First-principles data

Er2Ti2O7 pyrochlore; r2SCAN shifted to the HSE06 gap (remark: 4f levels left out); zero-frequency electronic refractive index: 2.18; high-frequency dielectric constant: 4.76; RI at 589 nm: 2.25; V-number: 25; direct absorption edge (α = 1 μm⁻¹): 4.50 eV; calculated onset–gap separation (E_onset − E_gap): 0.02 eV
glassy Si-Al-O-N (cation ratio Si:Al = 53:47, N/(N+O) = 0.22); r2SCAN+rVV10 (remark: a learned potential made the glass); harmonic cV at 500 K: 0.987 J/g·K; harmonic cV at 600 K: 1.05 J/g·K
HoZrSb (I4/mmm), neutral Sb monovacancy (V_Sb), Sb-rich; r2SCAN+rVV10; formation energy of the unrelaxed defect: 4.79 eV
Ca3Cu3(PO4)4 (P21/c); DFT (r2SCAN); dE_g/dP: 3.8 meV/GPa; calculated ∂Eg/∂(ln V): -0.28 eV; calculated change in the smallest direct energy gap per unit volumetric strain: -0.24 eV; d ln M/d ln V: 0.07; bulk modulus (K): 73.4 GPa
Rb2UZr2Se6 (C2/m); r2SCAN+rVV10; magnetization: 0.13 T; DOS spin polarization at EF: 22 %
BaPb2BrF5 (P4/nmm); DFT (r2SCAN); high-frequency dielectric constant: 3.53; vibrational part of the static dielectric constant: 18.6; refractive index: 1.88; refractive index anisotropy (Δn): 0.086; normal-incidence reflectivity from ε∞: 0.093; electronic polarizability αe: 18.8 Å³ per formula unit
In3Ga4Sn4 (Amm2); DFT (r2SCAN); plasma energy ħω_p: 6.41 eV; vF,rms: 9.60 ×10⁵ m/s; product of resistivity and mean free path: 12.4 ×10⁻¹⁶ Ω m²; minimum plasma energy ħω_p: 5.55 eV; ωp,max: 6.92 eV; ρλ product along the best axis: 11.1 ×10⁻¹⁶ Ω m²
baddeleyite (ZrO2), Si–Sr defect pair (Si_Zr–Sr_Zr); DFT (r2SCAN) (remark: a level of Si_Zr–Sr_Zr may be missing); Eb for Si_Zr (q = 0) + Sr_Zr (q = -2) → (Si_Zr-Sr_Zr) (q = -2) (energy released on pairing): 0.89 eV
Ba3GeO5 (P-43m); DFT (r2SCAN) (remark: without LO-TO splitting); highest-frequency Γ mode without LO–TO splitting: 745 cm-1
Ti2TaS5Se (P3m1), at 6 GPa; r2SCAN+D3(BJ); softest optical mode frequency at q = 0 (negative if unstable): 43.58 cm-1
MgAg4 (I4/m); DFT (r2SCAN); stiffness matrix element C16: -16.4 GPa
yavapaiite-type BaHf(PO4)2, Al atom occupying a Hf lattice site (Al_Hf); r2SCAN with HSE06 band edges (remark: further charges may be stable); (-/0) defect level above the top of the valence band: 1.85 eV; (-/0) defect level below the bottom of the conduction band: 4.97 eV
Ba3FeTiN4 (C2/m); PET-OMat, harmonic, on a structure that the potential relaxed and DFT didn't; frequency of the softest zone-centre optic mode with a machine-learning interatomic potential (negative when imaginary): 48 cm-1; ML-potential frequency of the top Gamma-point phonon excluding the LO shift: 886 cm-1; phonon ω_min over cell-doubling q (ML potential, < 0 if imaginary): 21 cm-1; frequency of the most unstable phonon mode with a machine-learned interatomic potential (negative, or 0 if all modes are stable): 0 cm-1; highest phonon frequency from a machine-learned interatomic potential: 888 cm-1; first moment of the normalised phonon DOS from a machine-learned potential: 268 cm-1
Ni3Al2B2 (Cmmm); DFT (r2SCAN); Ni 3d contribution to N(EF) in states per eV per Ni atom: 0.32; Al 3p contribution to N(EF) in states per eV per Al atom: 0.19; B 2p contribution to N(EF) in states per eV per B atom: 0.16
Mg5Pt2Bi2 (Cmce); DFT (r2SCAN); bulk resistivity times mean free path along the axis where the product is largest: 30.5 ×10⁻¹⁶ Ω m²
RbNi2S3 (R-3m); hybrid DFT (HSE06); calculated band gap Eg: 1.44 eV
CdSbS2Br (C2/m); r2SCAN+rVV10; G: 22 GPa; Young's modulus: 55 GPa
Zr6SnO2F22 (P63mc); hybrid DFT (HSE06); calculated Eg (direct): 6.22 eV; calculated SOC-corrected band gap: 6.19 eV; calculated SOC-corrected minimum direct gap: 6.20 eV
CaZnO2 (Pna21), La atom occupying a Ca lattice site (La_Ca), in the growth that favours it most; r2SCAN with HSE06 band edges; E_form at the VBM (q = +1): -2.54 eV; E_form at the VBM (q = 0): 1.23 eV
Sr2Zn3Al (Cm); r2SCAN+SOC; density of states within about 0.2 eV of the Fermi energy: 0.481 states/eV per atom
CuFeCr4S8 (F-43m); r2SCAN+U and HSE06; low-frequency dielectric constant: 13.1
HgCuBrI (P3m1); PET-OMat-S (machine-learned potential); average volume per atom: 33.2 A^3/atom
CsTl2ScF6 (P21/c); DFT (r2SCAN); E_form: -3.09 eV atom⁻¹
NaSn3P3 (Pmc21); r2SCAN+rVV10; average Na Bader charge: 0.84 e; average Sn Bader charge: 0.68 e; average P Bader charge: -0.96 e